Compound  Symmetry  Case  Method  Remark  Result  observed
Bi2PdIrO8  No. 10  -  r²SCAN  -  energy above hull 118 meV/atom; cohesive energy 4.03 eV/atom; states at Fermi level 0.25 per eV per atom; unenhanced Sommerfeld coefficient 7.0 mJ/(mol K²); density 8.90 g/cm³; formation energy with spin-orbit coupling -0.750 eV/atom  -
Hf3Pd5  No. 123  -  r²SCAN  -  energy above hull 0.0 meV/atom; cohesive energy 5.75 eV/atom; states at Fermi level 0.44 per eV per atom; unenhanced Sommerfeld coefficient 8.24 mJ/(mol K²); density 12.9 g/cm³; formation energy with spin-orbit coupling -0.799 eV/atom  -
melt-quenched amorphous germanium-tellurium-selenium (23 at.% Ge, 40 at.% Te and 37 at.% Se)  -  -  r²SCAN+rVV10  a learned potential made the glass  vibrational entropy at 300 K 5.34 k_B per atom; zero-point energy 23.8 meV/atom  -
amorphous iron-niobium-germanium-boron (69 at.% Fe, 7 at.% Nb, 6 at.% Ge and 18 at.% B)  -  -  r²SCAN  a learned potential made the glass  vibrational entropy at 300 K 3.13 k_B per atom; zero-point energy 46.5 meV/atom  -
GdCr2Si2  No. 139  -  PBEsol+DMFT  -  electronic heat capacity coefficient γ 37.685 mJ/(mol K²)  -
Ni2SnSb  Pmmn  -  r²SCAN  -  energy above hull 0.0 meV/atom; cohesive energy 4.03 eV/atom; states at Fermi level 0.51 per eV per atom; unenhanced Sommerfeld coefficient 4.76 mJ/(mol K²); density 8.74 g/cm³; formation energy with spin-orbit coupling -0.250 eV/atom  -
La3Pt7Au2  No. 166  -  r²SCAN  -  energy above hull 31 meV/atom; cohesive energy 5.83 eV/atom; states at Fermi level 0.56 per eV per atom; unenhanced Sommerfeld coefficient 16.0 mJ/(mol K²); density 15.23 g/cm³; formation energy with spin-orbit coupling -0.948 eV/atom  -
NiTaO4  P2/c  -  r²SCAN+U  -  vibrational entropy (50 K) 6.0 J/(mol K); vibrational entropy (100 K) 22.8 J/(mol K); vibrational entropy (200 K) 66.0 J/(mol K); vibrational entropy (298 K) 105.6 J/(mol K); vibrational entropy (600 K) 194.4 J/(mol K); vibrational entropy (1000 K) 267.0 J/(mol K)  -
amorphous tungsten-tantalum-nickel (62 at.% W, 27 at.% Ta and 11 at.% Ni)  -  -  r²SCAN  a learned potential made the glass; some cells are partly ordered  vibrational entropy at 300 K 4.55 k_B per atom; zero-point energy 25.9 meV/atom  -
Sc2NiAl3  No. 194  -  r²SCAN  -  energy above hull 13 meV/atom; cohesive energy 4.52 eV/atom; states at Fermi level 0.67 per eV per atom; unenhanced Sommerfeld coefficient 9.48 mJ/(mol K²); density 3.82 g/cm³  -
vanadium(III) oxide (V2O3)  No. 15  -  harmonic phonons (r²SCAN+U, with PBEsol+U's Born charges)  -  ratio of the lowest phonon gap's upper edge to its lower (1 if there is no gap) by r2SCAN+U 1; zero-point energy by r2SCAN+U 72.3 meV per atom; vibrational entropy at 298 K by r2SCAN+U 76.0 J/(mol K); harmonic heat capacity at 298 K by r2SCAN+U 92.5 J/(mol K)  V2O3 (R-3c): heat capacity 24.83 cal/(mol K) (298 K); V2O3 (corundum, R-3c): standard entropy 23.5 cal/(mol K) (298.15 K)
Sc5Co4Ga  No. 123  -  PBEsol+DMFT  -  electronic heat capacity coefficient γ 24.01 mJ/(mol K²)  -
Sr2Ir3PdGe4  No. 115  -  r²SCAN  -  energy above hull 66 meV/atom; cohesive energy 5.12 eV/atom; states at Fermi level 0.62 per eV per atom; unenhanced Sommerfeld coefficient 14.7 mJ/(mol K²); density 10.02 g/cm³; formation energy with spin-orbit coupling -0.648 eV/atom  -
CoRhNi10  I4/mmm  -  PBEsol+DMFT  -  electronic heat capacity coefficient γ 205.7 mJ/(mol K²)  -
TaTiMoPd  P4mm  +1.5% shear strain between [100] and [001]  PBEsol+DMFT  -  electronic heat capacity coefficient γ 7.728 mJ/(mol K²)  -
ScHf2Fe9  No. 166  +3% (0001) biaxial strain  PBEsol+DMFT  -  electronic heat capacity coefficient γ 187.0 mJ/(mol K²)  -
SrCu2Sn2  P4/nmm  -  r²SCAN  -  energy above hull 22 meV/atom; cohesive energy 3.57 eV/atom; states at Fermi level 0.39 per eV per atom; unenhanced Sommerfeld coefficient 4.60 mJ/(mol K²); density 6.80 g/cm³; formation energy with spin-orbit coupling -0.352 eV/atom  -
NiPdF2  No. 166  -  r²SCAN+U+rVV10  -  energy above hull 533 meV/atom; states at Fermi level 0.82 per eV per atom; unenhanced Sommerfeld coefficient 7.72 mJ/(mol K²); density 6.03 g/cm³  -
Sc4FeTe  No. 15  -  r²SCAN  -  energy above hull 84 meV/atom; cohesive energy 4.27 eV/atom; states at Fermi level 0.48 per eV per atom; unenhanced Sommerfeld coefficient 6.72 mJ/(mol K²); density 4.57 g/cm³; formation energy with spin-orbit coupling -0.423 eV/atom  -
full-Heusler ZrCo2Ga  No. 225  +2% (001) biaxial strain  PBEsol+DMFT  -  electronic heat capacity coefficient γ 19.232 mJ/(mol K²)  -
MnPdAu  No. 8  -  r²SCAN  -  energy above hull 28 meV/atom; cohesive energy 3.97 eV/atom; states at Fermi level 0.31 per eV per atom; unenhanced Sommerfeld coefficient 2.16 mJ/(mol K²); density 12.59 g/cm³; formation energy with spin-orbit coupling -0.397 eV/atom  -
La2Pd3Si  No. 69  -  r²SCAN  -  energy above hull 58 meV/atom; cohesive energy 5.02 eV/atom; states at Fermi level 0.66 per eV per atom; unenhanced Sommerfeld coefficient 9.36 mJ/(mol K²); density 7.67 g/cm³  -
SrBe2N2  No. 140  -  r²SCAN  -  vibrational entropy (50 K) 4.0 J/(mol K); vibrational entropy (100 K) 18.0 J/(mol K); vibrational entropy (200 K) 47.5 J/(mol K); vibrational entropy (298 K) 74.5 J/(mol K); vibrational entropy (600 K) 140.0 J/(mol K); vibrational entropy (1000 K) 197.5 J/(mol K)  -
Ni2Cu5Ga  No. 55  -  r²SCAN  -  energy above hull 32 meV/atom; cohesive energy 4.05 eV/atom; states at Fermi level 0.27 per eV per atom; unenhanced Sommerfeld coefficient 5.04 mJ/(mol K²); density 9.19 g/cm³  -